DFT results

compound	symmetry	method	result
La4Cu2Te3	#12	r2SCAN, harmonic	lowest zone-center optical phonon frequency from r2SCAN (imaginary modes shown as negative) 33 cm^-1; max. phonon frequency at q = 0 (r2SCAN, without NAC) 168 cm^-1; lowest cell-doubling phonon frequency (r2SCAN, negative if imaginary) 11 cm^-1; r²SCAN minimum phonon frequency (negative if imaginary, otherwise set to 0) 0 cm^-1; ω_max (r2SCAN) 173 cm^-1; mean vibrational frequency from the r²SCAN functional 103 cm^-1
CdRuO4	P2/c	r2SCAN, harmonic	lowest zone-center optical phonon frequency from r2SCAN (imaginary modes shown as negative) 59 cm^-1; max. phonon frequency at q = 0 (r2SCAN, without NAC) 789 cm^-1; lowest cell-doubling phonon frequency (r2SCAN, negative if imaginary) -94 cm^-1; r²SCAN minimum phonon frequency (negative if imaginary, otherwise set to 0) -94 cm^-1; ω_max (r2SCAN) 818 cm^-1
Y2Ge3	#2	r2SCAN, harmonic	lowest zone-center optical phonon frequency from r2SCAN (imaginary modes shown as negative) 67 cm^-1; max. phonon frequency at q = 0 (r2SCAN, without NAC) 240 cm^-1; lowest cell-doubling phonon frequency (r2SCAN, negative if imaginary) 33 cm^-1; r²SCAN minimum phonon frequency (negative if imaginary, otherwise set to 0) 0 cm^-1; ω_max (r2SCAN) 242 cm^-1; mean vibrational frequency from the r²SCAN functional 143 cm^-1
LiPdBi	#107	r2SCAN, harmonic	lowest zone-center optical phonon frequency from r2SCAN (imaginary modes shown as negative) 97 cm^-1; max. phonon frequency at q = 0 (r2SCAN, without NAC) 387 cm^-1; lowest cell-doubling phonon frequency (r2SCAN, negative if imaginary) 15 cm^-1; r²SCAN minimum phonon frequency (negative if imaginary, otherwise set to 0) 0 cm^-1; ω_max (r2SCAN) 391 cm^-1; mean vibrational frequency from the r²SCAN functional 147 cm^-1